Si2ON2 in Cmc21, B on Si's site
functional: r2SCAN with HSE06 band edges
remark: further charges may be stable
number of unpaired electrons (q = 0): 1
number of unpaired electrons (q = -1): 0.00